Calculated properties

Compound  Space group  Theory  Result
monoclinic sodium lithium cobalt fluoride (Na$_3$Li$_3$CoF$_8$)  C2/m, no. 12  r2SCAN+U  volume of the unit cell (30 atoms) 325.8 Å³; volume per atom 10.86 Å³
Ag2HgSn  F-43m  PET-OMAD-S (machine-learned potential)  volume of the unit cell 320.5 Å³; number of formula units Z 4
cubic barium aluminum tantalum oxide (Ba$_2$AlTaO$_6$)  Fm$\bar{3}$m, no. 225  GGA-PBEsol  volume of the unit cell (40 atoms) 500.2 Å³
Cd4MgTe5  Imm2  r²SCAN  volume of the unit cell 698.9 Å³; number of formula units Z 2